Calculated properties

crystal, space group, method, hole mass mh at 5 degrees from [110] [m_0], hole mass mh at 7 degrees from [1−10] [m_0], mh* (6° from c*) [m_0]
CsMoH2Br8, "P-1, No. 2", r2SCAN+U+rVV10, 1.5, 3.3, 5.1